DFT results

Within r2SCAN+U, Fe2(HPO3)3 (iron(III) phosphite) (P6_3/m) (temp. 600 K) is found to have an isochoric heat capacity of 2.70 MJ/(m³ K).